Task: estimate the DFT-r2SCAN result for cubic Sr2HfRuO6 (space group #225).
Answer: D(EF) with spin-orbit interaction 0.26 per eV per atom

Q: What does GAM give for rhombohedral ordered InTe0.5Se0.5 (space group #166) (remark: without LO-TO splitting)?
A: The top zone-centre optical mode is 102 cm⁻¹.

Q: What does DFT-r2SCAN give for monoclinic GaIrO4 (space group #14)?
A: The mean atoms-in-molecules (AIM) charge on Ga is 2.03 e, the mean atoms-in-molecules (AIM) charge on Ir is 2.09 e and the mean atoms-in-molecules (AIM) charge on O is -1.03 e.

Task: estimate the DFT-r2SCAN result for tetragonal Sr2NiAgN (space group #123).
Answer: nickel site moment 0.39 Bohr magnetons and nitrogen site moment 0.14 Bohr magnetons

In the lab, BiF3 (phase not stated) shows a refractive index of 1.74 (at 589 nm).
Q: What does r2SCAN shifted to the HSE06 gap give for BiF3 (space group Cmcm)?
A: The refractive index in the long-wavelength limit is 1.83, the ε∞ is 3.35, the refractive index at 589 nm is 1.86, the Δn (long-wavelength limit) is 0.040, the optical birefringence at 589 nm is 0.040 and the Vd is 42.

Q: What does DFT-r2SCAN give for hexagonal YZn3P3 (space group #194)?
A: The main component Vzz of the EFG tensor at Y is 1.89 ×10²¹ V/m² and the (Vxx − Vyy)/Vzz at the Y site is 0.00.

Task: estimate the r2SCAN+U result for Zn3V4(PO4)6 (space group P-1).
Answer: bulk elastic modulus 138 GPa

Task: estimate the r2SCAN+rVV10 result for monoclinic TaWTe4 (space group #8).
Answer: real permittivity ε′ at 633 nm 8.5 and imaginary permittivity ε″ at 633 nm 9.0

Q: What does r2SCAN+U+rVV10 give for monoclinic ordered MnBr0.5Cl1.5 (space group #12)?
A: The energy cost of exfoliation per unit area (ΔE_exf) is 11.7 meV/Å^2, the E_exf is 47 meV per atom, the ionization potential of the 2D sheet is 7.01 eV and the monolayer EA is 3.36 eV.

Q: What does r2SCAN+rVV10 give for triclinic RbHg2TcBr8 (space group #2)?
A: The main component Vzz of the EFG tensor at Rb is -3.53 ×10²¹ V/m², the (Vxx − Vyy)/Vzz at the Rb site is 0.58, the Rb NQCC (absolute value) is 11.4 MHz, the max. NQR freq. (Rb) is 6.01 MHz, the main component Vzz of the EFG tensor at Tc is 16.6 ×10²¹ V/m² and the (Vxx − Vyy)/Vzz at the Tc site is 0.17.

Q: What does r2SCAN+rVV10 give for triclinic C8H7CoN3OS2 (space group #2)?
A: The elastic constant C24 is -0.7 GPa, the elastic constant C25 is 0.1 GPa, the elastic constant C26 is 5.0 GPa, the elastic constant C34 is -2.3 GPa, the elastic constant C35 is 5.0 GPa and the elastic constant C36 is -1.9 GPa.

Q: What does r2SCAN+rVV10 give for the tetragonal Sn (110)/orthorhombic ScGe2 (021) interface, coincidence cell 4?
A: The work of separation is 1.41 J m-2, the d_min (film–substrate) is 2.63 Å and the work function difference (film minus the substrate) is -0.0679 eV.

Q: What does DFT-r2SCAN give for orthorhombic WNiPt (space group #44)?
A: The interband contribution to ε2 at 0.5 eV is 40, the interband contribution to ε2 at 0.75 eV is 36, the interband contribution to ε2 at 1 eV is 33, the interband contribution to ε2 at 1.25 eV is 34, the interband contribution to ε2 at 1.5 eV is 30 and the interband contribution to ε2 at 2 eV is 32.

Q: What does DFT-r2SCAN give for orthorhombic Ir2InB2 (space group #70)?
A: The mean atoms-in-molecules (AIM) charge on Ir is -0.79 e, the mean atoms-in-molecules (AIM) charge on In is 1.05 e and the mean atoms-in-molecules (AIM) charge on B is 0.27 e.

Q: What does DFT-PBEsol give for the (11-20) surface of Mg2Cd3S4Se (space group R3m) (6.2 Å film)?
A: The E_vac − E_CBM is 3.80 eV.

Q: What does DFT-r2SCAN give for tetragonal ZrWO4 (space group #141)?
A: The G-modulus is 137 GPa and the E-modulus is 354 GPa.

Task: estimate the r2SCAN+U+rVV10 shifted to the HSE06 gap result for trigonal RbYVCl6 (space group #163).
Answer: refractive index in the long-wavelength limit 1.66, ε∞ 2.77, refractive index at 589 nm 1.69, Δn (long-wavelength limit) 0.020, optical birefringence at 589 nm 0.023 and Vd 40

Task: estimate the r2SCAN+rVV10 result for rock salt tin antimonide.
Answer: zinc-blende relative energy ΔEZB 277 meV per atom

Task: estimate the DFT-r2SCAN result for C14 HfOs2.
Answer: interband contribution to ε2 at 0.5 eV 129, interband contribution to ε2 at 0.75 eV 76, interband contribution to ε2 at 1 eV 61, interband contribution to ε2 at 1.25 eV 52, interband contribution to ε2 at 1.5 eV 39 and interband contribution to ε2 at 2 eV 34

Q: What does DFT-r2SCAN give for ScCo2B4 (space group Immm)?
A: The ħω_p is 2.75 eV, the √⟨v_F²⟩ is 2.72 ×10⁵ m/s, the ρ0λ product is 18.8 ×10⁻¹⁶ Ω m², the lowest plasma frequency ωp is 1.58 eV, the maximum plasma frequency is 3.78 eV and the electrical resistivity times electron mean free path (ρ·λ) for transport along the best axis is 10.0 ×10⁻¹⁶ Ω m².

Q: What does DFT-r2SCAN give for rhombohedral Rb2Hf3OF12 (space group #166) (at T = 600 K)?
A: The κ_lat is 0.86 W/(m K), the isotope-pure lattice thermal conductivity (LTC) is 0.86 W/(m K), the phonon thermal conductivity κph in grains of size 100 nm is 0.83 W/(m K), the phonon thermal diffusivity Dph is 0.31 mm²/s, the CV/V is 2.79 MJ/(m³ K) and the anharmonic phonon linewidth as a percentage of phonon frequency (weighted by heat capacity) is 7.0.

Q: What does r2SCAN+rVV10 give for orthorhombic Na2SrMgBi2 (space group #26) (at T = 300 K)?
A: The lattice thermal conductivity along the a axis is 1.0 W/(m K), the b-axis lattice thermal conductivity is 0.61 W/(m K) and the lattice part of the thermal conductivity along c is 0.93 W/(m K).

Task: estimate the DFT-r2SCAN result for CaLaGa3 (space group Cmcm).
Answer: elastic constant C11 90.3 GPa, elastic constant C12 31.9 GPa, elastic constant C13 27.6 GPa, elastic constant C22 108 GPa, elastic constant C23 32.3 GPa and elastic constant C33 132 GPa

Task: estimate the r2SCAN+rVV10 result for a (100)-oriented surface of zinc blende cadmium selenide.
Answer: E_surf 0.58 J m-2